Simulation summary

At the DFT (r2SCAN) level, monoclinic Au3PdMg6 (P2_1/m, No. 11) shows an energy above the convex hull of 43 meV/atom, a cohesive energy per atom of 3.00 eV atom⁻¹, a N(EF) of 0.28 per eV per atom, an unrenormalised electronic heat capacity coefficient of 6.7 mJ/(mol K²), a volumetric mass density of 7.87 g/cm3 and a ΔEf with SOC of -0.549 eV atom⁻¹.
At the DFT (r2SCAN) level, rhombohedral Y8CAs3Se4 (R-3m, No. 166) shows an energy above the convex hull of 24 meV/atom, a cohesive energy per atom of 5.53 eV atom⁻¹, a N(EF) of 0.32 per eV per atom, an unrenormalised electronic heat capacity coefficient of 12.2 mJ/(mol K²) and a volumetric mass density of 5.61 g/cm3.